Computed values

DFT (LDA) predicts that a (10-10) slab of Pb2SnS2Se (space group P-3m1) (film thickness 10.9 Å) has a surface electron affinity χ of 4.35 eV.
DFT (r2SCAN) gives NiIrSb2 (space group P-3m1) a K_0 of 143 GPa.